Calculated properties

ZnInGaO₄ in No. 160, Se atom occupying an O lattice site (Se_O), site 3a at 0 0 0.36 by HSE (remark: further charges may be stable) => (4+/2+) defect level above the top of the valence band 0.92 eV, (4+/2+) defect level below the bottom of the conduction band 2.11 eV, (2+/0) defect level above the top of the valence band 1.10 eV, (2+/0) defect level below the bottom of the conduction band 1.93 eV
a-O₆₀Sc₄₀, C atom occupying an O site (C_O), mean over sites by r²SCAN (remark: the same calculation in HSE06 failed its lab check; a learned potential made the glass) => (2+/+) defect level above the top of the valence band 2.21 eV, (+/0) defect level above the top of the valence band 2.54 eV, (0/−) defect level above the top of the valence band 2.65 eV, (−/2−) defect level above the top of the valence band 2.51 eV, (2+/0) defect level above the top of the valence band 2.37 eV, (+/−) defect level above the top of the valence band 2.59 eV
Rb₃PdH₅ in No. 127, vacant H site (Vac_H), site 2b at 0 0 0.5 by DD-RSH-CAM (remark: further charges may be stable) => (+/0) defect level above the top of the valence band 3.57 eV, (+/0) defect level below the bottom of the conduction band 1.79 eV, (0/−) defect level above the top of the valence band 4.59 eV, (0/−) defect level below the bottom of the conduction band 0.77 eV
MgO, defect pair of a N atom occupying an O lattice site and a vacant O site (N_O–Vac_O) by HSE => (2+/+) defect level above the top of the valence band 1.51 eV, (2+/+) defect level below the bottom of the conduction band 5.03 eV, (+/0) defect level above the top of the valence band 3.16 eV, (+/0) defect level below the bottom of the conduction band 3.38 eV, (0/−) defect level above the top of the valence band 4.33 eV, (0/−) defect level below the bottom of the conduction band 2.21 eV
Na₄CdU₃N₈ in No. 166, vacant Cd site (Vac_Cd) by HSE (remark: further charges may be stable) => (+/2−) defect level above the top of the valence band 0.82 eV, (+/2−) defect level below the bottom of the conduction band 1.45 eV
CaAgBi in No. 186, interstitial H atom (Hᵢ) by HSE => (0/−) defect level above the top of the valence band 0.00 eV, (0/−) defect level below the bottom of the conduction band 0.13 eV
MgSiAsP in No. 24, vacant Mg site (Vac_Mg) by r2SCAN with HSE06 band edges (remark: further charges may be stable) => (2+/+) defect level above the top of the valence band 0.17 eV, (2+/+) defect level below the bottom of the conduction band 1.72 eV, (+/0) defect level above the top of the valence band 0.41 eV, (+/0) defect level below the bottom of the conduction band 1.48 eV, (0/−) defect level above the top of the valence band 0.63 eV, (0/−) defect level below the bottom of the conduction band 1.26 eV
BaGa₂Ge₂O₈ in No. 14, N atom occupying an O lattice site (N_O), site 4e at 0.01 0.08 0.3 by r2SCAN with HSE06 band edges => (0/−) defect level above the top of the valence band 3.21 eV, (0/−) defect level below the bottom of the conduction band 2.11 eV
BaZr2F10 in C2/c, F vacancy, site 8f at 0.15 0.21 0.07 by r2SCAN with HSE06 band edges => (+/0) defect level above the top of the valence band 7.29 eV, (+/0) defect level below the bottom of the conduction band 1.00 eV, (0/−) defect level above the top of the valence band 7.68 eV, (0/−) defect level below the bottom of the conduction band 0.62 eV
ZnTe in F-43m, P on Te's site next to a vacancy of Zn by HSE (remark: the host may rearrange around P_Te–v_Zn(+1); P_Te–v_Zn can rearrange into a lower defect) => (+/−) defect level above the top of the valence band 0.45 eV, (+/−) defect level below the bottom of the conduction band 1.79 eV
BaGa₂Se₄ in No. 66, Er atom occupying a Ba lattice site (Er_Ba) by r2SCAN+rVV10 with HSE06 band edges (remark: 4f levels left out) => (+/0) defect level above the top of the valence band 2.75 eV, (+/0) defect level below the bottom of the conduction band 0.06 eV
GaPSeS₃ in No. 1, S-on-Ga antisite (S_Ga) by HSE => (2+/+) defect level above the top of the valence band 0.46 eV, (2+/+) defect level below the bottom of the conduction band 2.68 eV, (+/0) defect level above the top of the valence band 0.76 eV, (+/0) defect level below the bottom of the conduction band 2.38 eV, (0/−) defect level above the top of the valence band 1.02 eV, (0/−) defect level below the bottom of the conduction band 2.11 eV
AgIn₂AsS₂ in No. 119, S-on-As antisite (S_As) by r2SCAN+rVV10 with HSE06 band edges => (+/0) defect level above the top of the valence band 0.79 eV, (+/0) defect level below the bottom of the conduction band 0.01 eV
Ca₂GeSiN₄ in No. 82, Ca-on-Ge antisite (Ca_Ge) by r2SCAN with HSE06 band edges => (−/2−) defect level above the top of the valence band 2.02 eV, (−/2−) defect level below the bottom of the conduction band 2.99 eV
MgSnO₃ in No. 161, N atom occupying an O lattice site (N_O) by HSE => (3+/2+) defect level above the top of the valence band 1.09 eV, (3+/2+) defect level below the bottom of the conduction band 3.06 eV, (0/−) defect level above the top of the valence band 2.76 eV, (0/−) defect level below the bottom of the conduction band 1.39 eV
C18H18Br2N2 in P21/c, O on N's site by r2SCAN+rVV10 with HSE06 band edges => (+/0) defect level above the top of the valence band 1.52 eV, (+/0) defect level below the bottom of the conduction band 2.64 eV, (0/−) defect level above the top of the valence band 4.09 eV, (0/−) defect level below the bottom of the conduction band 0.07 eV